When Ca$_2$Cu$_2$Ga (space group Immm, orthorhombic) (temperature: 300) is calculated with self-consistent phonons (a learned potential corrected by r²SCAN, on DFT's structure as the potential relaxed it when warm), the lattice vibrational entropy at room temperature (SCPH, ML force field corrected to r2SCAN) is 185.5 J/(mol K), the lowest temperature of dynamical stability from SCPH with an r2SCAN-corrected MLIP is 0.0 K and the SCPH anharmonicity σ at room temperature excluding zero-point fluctuations (interatomic potential corrected to the r2SCAN level) is 0.27. We ran self-consistent phonons (a learned potential corrected by r²SCAN, on DFT's structure as the potential relaxed it when warm) on Pt$_2$In$_3$ (space group P3m1, trigonal) (temperature: 300) and found that its lattice vibrational entropy at room temperature (SCPH, ML force field corrected to r2SCAN) is 220.5 J/(mol K), its lowest temperature of dynamical stability from SCPH with an r2SCAN-corrected MLIP is 0.0 K and its SCPH anharmonicity σ at room temperature excluding zero-point fluctuations (interatomic potential corrected to the r2SCAN level) is 0.29.